Calculated properties

compound  symmetry  system  theory  remark  result
baddeleyite-type HfO$_{2}$  -  complex of a vacant oxygen site and fluorine incorporated on the oxygen sublattice  PBE0  -  transition level above valence band (+3/+2) 3.87 eV; transition level above valence band (+2/+1) 4.15 eV; transition level above valence band (+1/0) 5.40 eV; transition level above valence band (0/-1) 5.77 eV; transition level above valence band (-1/-2) 6.00 eV
ScAsS$_{3}$  Pnma  nickel incorporated on the scandium sublattice  r2SCAN+rVV10 with HSE06 band edges  -  transition level above valence band (+1/0) 0.63 eV; transition level below conduction band (+1/0) 0.96 eV; transition level above valence band (0/-1) 1.01 eV; transition level below conduction band (0/-1) 0.58 eV
AlN  -  complex of a vacant aluminum site and boron incorporated on the aluminum sublattice  PBE0  B_Al–v_Al(+3) can rearrange into a lower defect; the host may rearrange around B_Al–v_Al(+3); B_Al–v_Al can rearrange into a lower defect  transition level above valence band (+3/+1) 0.61 eV
HgZn$_{2}$Te$_{3}$  Cc  tellurium self-interstitial  HSE06  -  transition level above valence band (+2/+1) 0.14 eV; transition level below conduction band (+2/+1) 1.30 eV; transition level above valence band (+1/0) 0.24 eV; transition level below conduction band (+1/0) 1.19 eV
tetragonal Sr$_{2}$ZnMoO$_{6}$  -  fluorine incorporated on the oxygen sublattice, Wyckoff site 8h, x = 0.22, y = 0.3, z = 0  HSE06  further charges may be stable  transition level above valence band (+1/0) 3.34 eV; transition level below conduction band (+1/0) 0.31 eV
ordered Ga$_{0.5}$Al$_{0.5}$N  I-42d  vacant nitrogen site  DD-RSH-CAM  -  transition level above valence band (0/-1) 4.46 eV; transition level below conduction band (0/-1) 0.41 eV
ordered Mg$_{0.25}$Hg$_{0.75}$S  P-43m  hydrogen interstitial  r2SCAN+rVV10 with HSE06 band edges  -  transition level above valence band (+1/0) 1.36 eV; transition level below conduction band (+1/0) 0.01 eV
monoclinic ZrO$_{2}$  P2$_{1}$/c  complex of chlorine incorporated on the oxygen sublattice and carbon incorporated on the oxygen sublattice  HSE06  a level of C_O–Cl_O may be missing  transition level above valence band (+4/+3) 2.60 eV; transition level below conduction band (+4/+3) 2.60 eV; transition level above valence band (+3/-1) 2.85 eV; transition level below conduction band (+3/-1) 2.36 eV; transition level above valence band (-1/-2) 5.16 eV; transition level below conduction band (-1/-2) 0.05 eV
Si  -  complex of the chromium interstitial and substitutional boron  r2SCAN  -  transition level above valence band (+1/0) -0.05 eV
orthorhombic AgInS$_{2}$  -  silver self-interstitial  HSE06  -  transition level above valence band (+1/0) 1.58 eV; transition level below conduction band (+1/0) 0.02 eV
CsAsSe$_{2}$  Pbca  hydrogen interstitial  r2SCAN+rVV10 with HSE06 band edges  further charges may be stable  transition level above valence band (+1/-1) 0.88 eV; transition level below conduction band (+1/-1) 1.12 eV
Mg$_{6}$SeS$_{5}$  C2/m  selenium self-interstitial  r2SCAN with HSE06 band edges  further charges may be stable  transition level above valence band (+2/0) 0.63 eV; transition level below conduction band (+2/0) 2.90 eV
Rb$_{2}$NaAl$_{6}$F$_{21}$  C2  vacant fluorine site, 4c site (0.14, 0.72, 0.12)  r2SCAN with HSE06 band edges  By its imaginary polar vibration the perfect crystal would distort at 0 K, and these numbers are for the undistorted form  transition level above valence band (+1/0) 7.29 eV; transition level below conduction band (+1/0) 2.28 eV; transition level above valence band (0/-1) 8.39 eV; transition level below conduction band (0/-1) 1.17 eV
Zn$_{2}$SiO$_{4}$ phase III  -  nitrogen incorporated on the oxygen sublattice, 4c site (0.06, 0.25, 0.24)  HSE06  -  transition level above valence band (0/-1) 3.01 eV; transition level below conduction band (0/-1) 1.70 eV
ordered Sr$_{0.75}$Ca$_{0.25}$O  Cmmm  lithium incorporated on the calcium sublattice  r2SCAN with HSE06 band edges  -  transition level above valence band (0/-1) 0.92 eV; transition level below conduction band (0/-1) 3.89 eV
wurtzite BeO  P63mc  vacancy of Be next to interstitial H  PBE0  -  transition level above valence band (+1/0) 1.26 eV; transition level above valence band (0/-1) 1.95 eV; transition level above valence band (-1/-3) 8.26 eV
LiScO2  I41/amd  Pr on Li's site  r2SCAN with HSE06 band edges  4f levels left out  transition level above valence band (+2/+1) 4.49 eV; transition level below conduction band (+2/+1) 1.26 eV; transition level above valence band (+1/0) 4.86 eV; transition level below conduction band (+1/0) 0.90 eV; transition level above valence band (0/-1) 5.18 eV; transition level below conduction band (0/-1) 0.58 eV
CaF$_{2}$  Fm-3m  complex of oxygen incorporated on the fluorine sublattice and sodium incorporated on the calcium sublattice  PBE0  the host may rearrange around Na_Ca–O_F(+1); the host may rearrange around Na_Ca–O_F(0)  transition level above valence band (+1/0) 2.17 eV
DyPSe3S  P-1  Se vacancy defect, on the 2i (0.07, 0.04, 0.73) site  DD-RSH-CAM  further charges may be stable; 4f levels left out  transition level above valence band (+2/+1) 0.44 eV; transition level below conduction band (+2/+1) 2.11 eV; transition level above valence band (+1/0) 0.70 eV; transition level below conduction band (+1/0) 1.85 eV
CdZnGe$_{2}$P$_{4}$  I-4  vacant cadmium site  HSE06  -  transition level above valence band (+2/+1) 0.36 eV; transition level below conduction band (+2/+1) 1.49 eV
rocksalt BaTe  Fm-3m  samarium incorporated on the barium sublattice  HSE06  4f levels left out  transition level above valence band (+1/0) 2.26 eV; transition level below conduction band (+1/0) 0.04 eV
Sn2O(CN2)  Pccn  interstitial H  r2SCAN with HSE06 band edges  -  transition level above valence band (+1/-1) 1.07 eV; transition level below conduction band (+1/-1) 0.93 eV
Ba$_{3}$Al$_{3}$As$_{5}$  R-3c  arsenic self-interstitial  r2SCAN+rVV10 with HSE06 band edges  -  transition level above valence band (-1/-3) 1.82 eV; transition level below conduction band (-1/-3) 0.13 eV
CsSbF$_{6}$  R-3  oxygen incorporated on the fluorine sublattice  r2SCAN with HSE06 band edges  -  transition level above valence band (+1/0) 1.83 eV; transition level below conduction band (+1/0) 6.02 eV; transition level above valence band (0/-1) 5.13 eV; transition level below conduction band (0/-1) 2.72 eV
orthorhombic SrZrO$_{3}$  Pnma  zirconium-on-strontium antisite  r2SCAN with HSE06 band edges  further charges may be stable  transition level above valence band (+2/+1) 4.74 eV; transition level below conduction band (+2/+1) 0.57 eV
ThNF  R-3m  hydrogen interstitial  r2SCAN with HSE06 band edges  further charges may be stable  transition level above valence band (+1/-1) 1.67 eV; transition level below conduction band (+1/-1) 1.62 eV
ordered Mg$_{0.5}$Cd$_{0.5}$O  Cm  indium incorporated on the cadmium sublattice, Wyckoff position 2a (0.51, 0, 0.51)  HSE06  -  transition level above valence band (+1/0) 2.36 eV; transition level below conduction band (+1/0) 0.06 eV
beta-Ga$_{2}$O$_{3}$  C2/m  complex of a vacant oxygen site and carbon incorporated on the oxygen sublattice  HSE06  the host may rearrange around C_O–v_O(+4)  transition level above valence band (+4/+2) 1.69 eV; transition level below conduction band (+4/+2) 2.50 eV
BN  F-43m  complex of a vacant boron site and magnesium incorporated on the boron sublattice  HSE06  Mg_B–v_B(+1) can rearrange into a lower defect; the host may rearrange around Mg_B–v_B(+1); Mg_B–v_B(0) can rearrange into a lower defect; Mg_B–v_B can rearrange into a lower defect  transition level above valence band (+1/0) 0.16 eV; transition level below conduction band (+1/0) 5.64 eV
amorphous O$_{71.43}$Ta$_{28.57}$  -  silicon incorporated on the oxygen site, avg. over sites  HSE06  this method failed its lab check; a learned potential made the glass  transition level above valence band (+2/+1) 4.10 eV; transition level below conduction band (+2/+1) 0.78 eV; transition level above valence band (+1/0) 3.82 eV; transition level below conduction band (+1/0) 1.06 eV; transition level above valence band (0/-1) 4.45 eV; transition level below conduction band (0/-1) 0.43 eV
amorphous Ge$_{33.33}$O$_{66.67}$  -  tantalum incorporated on the germanium site, avg. over sites  HSE06  this method failed its lab check; a learned potential made the glass; the carrier often lies away from the defect  transition level above valence band (+1/0) 4.74 eV; transition level below conduction band (+1/0) 0.48 eV; transition level above valence band (0/-1) 4.02 eV; transition level below conduction band (0/-1) 1.21 eV; transition level above valence band (+1/-1) 4.38 eV; transition level below conduction band (+1/-1) 0.85 eV
ordered InAs$_{0.875}$P$_{0.125}$  F-43m  vacant indium site, site multiplicity 16, Wyckoff letter e, coordinates 0.13 0.13 0.13  r2SCAN+rVV10 with HSE06 band edges  -  transition level above valence band (+1/0) 0.53 eV; transition level below conduction band (+1/0) 0.00 eV